1. NbSi6Ti2 (space group C222): r2SCAN (ρλ)_max (worst transport axis) 22.5 ×10⁻¹⁶ Ω m²
2. Pt3Al (space group Pm-3m), +1.6% biaxial strain in the (110) plane, other dimensions held: WC DOS near EF (about ±0.2 eV) 0.702 states/eV per atom, avg. Fermi velocity vF 3.745 10⁵ m/s